## TiNb2Cu (space group P4/nmm)
r2SCAN meta-GGA results
density ρ: 7.65 g/cc
ΔE vs. competing phases: 23 meV/atom
atomisation energy per atom: 5.41 eV/atom
Fermi-level density of states: 1.00 per eV per atom

## C12H12Cl3NO2 (space group P-1, No. 2)
r²SCAN+rVV10 shifted to the HSE06 gap results
refractive index extrapolated to infinite wavelength: 1.92
electronic dielectric constant: 3.68
Δn (long-wavelength limit): 0.595
optical anisotropy Δn (589 nm): 2.092
energy at which direct absorption first reaches 1 per micrometre: 1.79 eV

## K2Nb4O11 (space group P1, No. 1)
GGA-PBEsol results
volume: 12.5 Å^3/atom

## BaPt2 (space group P6/mmm, No. 191)
r2SCAN meta-GGA results
worst-axis ρ0λ: 199 ×10⁻¹⁶ Ω m²

## CuTaTe3 (space group Pnma, No. 62)
r²SCAN+rVV10 results
total DOS at the Fermi energy calculated with SOC: 0.14 per eV per atom

## Sc2MgAu2 (space group P4/mbm, No. 127)
r2SCAN meta-GGA results
second-order elastic constant C11: 131 GPa
second-order elastic constant C12: 81.6 GPa
second-order elastic constant C13: 77.7 GPa
second-order elastic constant C33: 124 GPa
second-order elastic constant C44: 32.4 GPa
second-order elastic constant C66: 40.1 GPa

## TbSF (space group P4/nmm, No. 129)
TASK results
remark: 4f levels left out
theoretical TASK band gap indirectness (E_dir − Eg): 0.00 eV

## LaAlSe2 (space group Pm, No. 6), at 600 K
r2SCAN meta-GGA results
frequency at which the normalised accumulated lattice thermal conductivity reaches 50%: 64 cm-1
frequency at which the normalised accumulated lattice thermal conductivity reaches 90%: 116 cm-1

## Ta5Fe4Co (space group P4/mmm, No. 123)
PET-OMat-S (machine-learned potential) results
volume: 14.4 Å^3/atom

## Cs2RbInO3 (space group C2/m, No. 12)
r²SCAN+rVV10 results
m*_DOS (electrons): 0.43 m0
300 K effective density of conduction-band states NC: 7e+18 cm^-3
splitting between the lowest and second-lowest conduction bands: 1.97 eV
mh: 5.6 m0
mdh*: 4.7 m0
effective density of states in the valence band at 300 K: 2.6e+20 cm^-3

## Y3NiSn7 (space group Amm2, No. 38)
r2SCAN meta-GGA results
bare Drude plasma energy: 3.43 eV
lowest principal unscreened plasma frequency: 2.67 eV
energy of the lowest plasmon mode: 13.91 eV
plasmonic quality factor −ε1/ε2 at 633 nm: 0.24
solar absorptance at zero transmittance: 35 %
visible light transmittance of a 10 nm film: 19 %

## K2V3MoF12 (space group R-3m, No. 166)
HSE06 hybrid DFT results
theoretical energy gap for one spin direction: 8.38 eV

## NiTi4(PO4)6 (space group R-3, No. 148)
r²SCAN+U results
second-order elastic constant C15: -3.4 GPa

## Mg8Cd15SnS24 (space group P1, No. 1), no spin
r²SCANh results
density ρ: 3.89 g/cc

## α-GeSe (space group Pnma)
optB86b-vdW results
theoretical monolayer Eg,dir − Eg: 0.01 eV
ionisation energy of a free-standing layer: 4.61 eV
vacuum potential step across an isolated monolayer: 0.00 eV
theoretical band gap shift of the free-standing single layer relative to the bulk: 0.49 eV
net magnetic moment per unit area of a freestanding monolayer: 0 μB per nm²

## UV2 (space group P6/mmm)
HISS results
theoretical band gap: 0.00 eV

## Na2ThBr2I4 (space group C2/m, No. 12)
r2SCAN meta-GGA results
lowest q = 0 optical phonon frequency ν_opt (minus sign if imaginary): 24.14 cm-1
relative permittivity εr (electronic contribution, averaged over directions): 3.058
long-wavelength index of refraction (isotropic average): 1.749

## Zn2TeSe (space group I-42d, No. 122), Te_Zn center, in the growth that favours it most
r²SCAN+rVV10 with HSE06 band edges results
defect formation enthalpy with the Fermi energy at midgap: 2.17 eV

## Hf2AuSi2 (space group P4/mbm, No. 127)
r2SCAN meta-GGA results
second-order elastic constant C11: 214 GPa
second-order elastic constant C12: 132 GPa
second-order elastic constant C13: 128 GPa
second-order elastic constant C33: 233 GPa
second-order elastic constant C44: 122 GPa
second-order elastic constant C66: 83.4 GPa

## melt-quenched amorphous Sb0.4Se0.38S0.22
r²SCAN+rVV10 results
remark: a learned potential made the glass; this method failed its lab check; its conductivities tend to be low
thermal conductivity at 300 K from Allen-Feldman theory: 0.181 W/(m·K)
thermal diffusivity D at T = 300 K: 0.137 mm²/s

## Ti2Pd2LiAg (space group Amm2)
LDA (VWN) results
average DOS within approximately ±0.2 eV of the Fermi level: 0.754 states/eV per atom

## Ca3Ni6RuB2 (space group R-3m, No. 166)
r2SCAN meta-GGA results
occupation n_3d per Ni atom: 8.9
EF-referenced center of mass of the occupied Ni 3d partial DOS: -2.01 eV
occupation n_4d per Ru atom: 7.9
EF-referenced center of mass of the occupied Ru 4d partial DOS: -1.51 eV
occupation n_2p per B atom: 2.8
EF-referenced center of mass of the occupied B 2p partial DOS: -4.23 eV

## RbYAuTe3 (space group Cmcm, No. 63)
r²SCAN+rVV10 results
bare Drude plasma energy: 2.14 eV
lowest principal unscreened plasma frequency: 0.36 eV
energy of the lowest plasmon mode: 12.78 eV
solar absorptance at zero transmittance: 70 %
visible light transmittance of a 10 nm film: 79 %
spectral width of the indefinite-permittivity range: 0.44 eV

## Pd2RhTe4 (space group C2/m, No. 12)
r2SCAN meta-GGA results
plasma frequency: 3.87 eV
√⟨v_F²⟩: 5.23 ×10⁵ m/s
resistivity–mean free path product (ρλ): 18.4 ×10⁻¹⁶ Ω m²
minimum plasma frequency: 3.18 eV
maximum plasma energy ħω_p: 4.57 eV
resistivity scaling figure of merit ρλ for the best axis: 13.7 ×10⁻¹⁶ Ω m²

## CdZn4S5(100) (space group Imm2, No. 44), 7.7 Å film
Stillinger-Weber (force field) results
surface formation energy: 1.12 J m⁻²

## CdGaCl4 (space group P-1)
HSE06 hybrid DFT results
theoretical minimum direct band gap: 3.97 eV
theoretical band gap including spin-orbit coupling: 3.69 eV

## Cu2FeF9 (space group P-3m1, No. 164)
r²SCAN+U and HSE06 results
highest LO frequency of the IR-active modes: 686 cm-1

## Eu2(C4O4)2(C2O4)·4H2O (space group P21/c, No. 14)
r²SCAN+rVV10 results
second-order elastic constant C44: 22.1 GPa
second-order elastic constant C55: 23.0 GPa
second-order elastic constant C66: 18.8 GPa
second-order elastic constant C15: -8.8 GPa
second-order elastic constant C25: -10.1 GPa
second-order elastic constant C35: 8.8 GPa

## TlAlMo2O8 (space group P-3m1, No. 164), n-type conduction
HSE06 with spin–orbit coupling results
largest ratio of power factor to scattering time at 300 K: 21 ×10¹⁰ W/(m K² s)
largest ratio of power factor to scattering time at 600 K: 29 ×10¹⁰ W/(m K² s)
largest ratio of power factor to scattering time at 900 K: 27 ×10¹⁰ W/(m K² s)

## TiVGa (space group P63/mmc), (10-13) surface
GGA-PBEsol results
WF: 4.11 eV

## EuMnOS (space group P63mc, No. 186)
r2SCAN meta-GGA results
m*_DOS (electrons): 1.8 m0
300 K effective density of conduction-band states NC: 6.2e+19 cm^-3
energy separation to the next conduction band of the same spin: 0.00 eV
mh: 45 m0
mdh*: 30 m0
effective density of states in the valence band at 300 K: 4.2e+21 cm^-3

## Tl2O (space group R-3m, No. 166)
r²SCAN+rVV10 and r²SCAN results
phonon frequency ω of the mode with the highest Raman intensity: 112 cm-1
integrated intensity of the strongest Raman line as a percentage of the total: 62
absolute Raman scattering efficiency of the strongest line: 6000 ×10⁻⁹ per cm per sr
summed Raman efficiency ΣS_i (all peaks): 9700 ×10⁻⁹ per cm per sr
directionally averaged high-frequency permittivity: 12.42